Calculated properties

compound & symmetry & method & ⟨ε$_∞$⟩ & mean static relative permittivity ε$_s$ & mean polar optical phonon energy [meV] & mean phonon energy [meV] \\
\hline
hexagonal lithium peroxide & P6$_3$/mmc, no. 194 & r²SCAN & 2.90 & 8.0 & 74 & 51 \\